First-principles data

Calculations on LiSr3OsO6 [R-3c] with r2SCAN meta-GGA yield a conventional cell volume (hexagonal axes, 66 atoms) of 901.6 Å³ and a volume per atom of 13.66 Å³.
With r2SCAN+SOC, we obtain for Ta8Ru [I4/mmm] a volume of the conventional unit cell of 313.7 Å³ and a number of atoms in the cell of 18.
Calculations on InScO3 [C2/m] with DFT (PBEsol) yield a unit cell volume of 252.0 Å³, a number of atoms in the cell of 20 and a volume per atom of 12.60 Å³.
Calculations on CoIn4 [P4/mmm] with r2SCAN meta-GGA yield a volume of the unit cell (5 atoms) of 116.7 Å³.
With r2SCAN+U, we obtain for ZnMnTi2O6 [R3] a volume of the conventional unit cell (hexagonal axes, 30 atoms) of 315.6 Å³.
With r2SCAN+U, we obtain for YMo16O44 [P1] a unit cell volume (61 atoms) of 952.8 Å³ and a volume per atom of 15.62 Å³.
Calculations on TiO2(B) [C2/m] with GFN1-xTB (tight binding) yield a volume of the conventional unit cell (Z = 8) of 253.8 Å³.
Calculations on CaPdPtGe2 [I-4m2] with DFT (PBEsol) yield a unit cell volume of 185.2 Å³ and a number of formula units Z of 2.
Calculations on Fe2Co7Al2B8 [I-4m2] with r2SCAN meta-GGA yield a cell volume V of 321.1 Å³ and a number of atoms in the cell of 38.
Calculations on Tl2HfI6 [P4/mnc] with r2SCAN+rVV10 yield a unit cell volume (18 atoms) of 702.5 Å³.
With vdW-DF-cx, we obtain for MgCr2O4 [Fd-3m] a volume of the unit cell (Z = 8) of 576.2 Å³ and a volume per atom of 10.29 Å³.
Calculations on B6C2F12 [R-3] with HSE06+D3 yield a conventional cell volume (hexagonal axes) of 783.6 Å³ and a number of formula units Z of 3.
Calculations on VW7Mo4Pd4 [I4mm] with DFT (PBEsol) yield a volume of the unit cell of 484.2 Å³, a number of atoms in the cell of 32 and a volume per atom of 15.13 Å³.
With PET-OMat-S (machine-learned potential), we obtain for hexagonal InGaO3 a cell volume V of 120.1 Å³, a number of atoms in the cell of 10 and a volume per atom of 12.01 Å³.
Calculations on ThGeSe [I4/mmm] with r2SCAN+rVV10 yield a unit cell volume (12 atoms) of 287.6 Å³.
Calculations on ZnTiN2 [P63/mmc] with r2SCAN meta-GGA yield a unit-cell volume of 78.80 Å³ and a number of formula units Z of 2.
With HSE06 hybrid DFT, we obtain for BaCu2Ga [R-3m] a conventional cell volume (hexagonal axes) of 278.6 Å³, a number of formula units Z of 3 and a volume per atom of 23.22 Å³.
Calculations on Sr2As2S5 [Pca21] with r2SCAN meta-GGA yield a volume of the conventional unit cell (72 atoms) of 1786 Å³ and a volume per atom of 24.81 Å³.
Calculations on CuMnF5 [C2/c] with r2SCAN meta-GGA yield a volume of the unit cell of 353.4 Å³, a number of formula units Z of 4 and a volume per atom of 12.62 Å³.
With r2SCAN+rVV10, we obtain for InGa2O4F [R-3m] a unit cell volume (hexagonal axes) of 276.0 Å³ and a number of formula units Z of 3.
Calculations on Pt3Au2 [R-3m] with EAM (force field) yield a unit-cell volume (hexagonal axes, Z = 3) of 250.1 Å³.
Calculations on Ag4RuO5 [C2/c] with r2SCAN meta-GGA yield a volume of the unit cell (Z = 8) of 1121 Å³.
With HSE06 hybrid DFT, we obtain for CuScBiCrO6 [Cm] a volume of the unit cell of 228.7 Å³ and a number of atoms in the cell of 20.
With r2SCAN meta-GGA, we obtain for Mg2Mo3F15 [P2/m] a volume of the conventional unit cell (Z = 1) of 325.4 Å³.
With r2SCAN meta-GGA, we obtain for LuUO4 [I4/mcm] a volume of the unit cell of 300.7 Å³ and a number of formula units Z of 4.
With SevenNet-l3i5 (machine-learned potential), we obtain for Zn2In2GaGe [P1] (remark: doubtful: it relaxed to a cell whose proportions differ from the given one's by over 8%) a conventional cell volume (6 atoms) of 125.1 Å³ and a volume per atom of 20.85 Å³.
Calculations on La2NiSn3 [Pmm2] with r2SCAN meta-GGA yield a cell volume V (Z = 1) of 162.8 Å³.
Calculations on Zr3CAs [Cmcm] with r2SCAN meta-GGA yield a unit-cell volume of 345.8 Å³ and a number of formula units Z of 4.
With rVV10, we obtain for MgCo4In3 [P4/mmm] a conventional cell volume of 120.1 Å³ and a number of atoms in the cell of 8.
With r2SCAN+rVV10, we obtain for SnTe [P63/mmc] a unit-cell volume of 256.8 Å³ and a number of formula units Z of 4.
Calculations on Mg2PdPt [I4/mmm] with DFT (PBEsol) yield a unit cell volume (Z = 2) of 123.2 Å³ and a volume per atom of 15.40 Å³.
With rev-vdW-DF2, we obtain for SiS2 [P6322] a volume of the unit cell of 338.6 Å³ and a number of formula units Z of 4.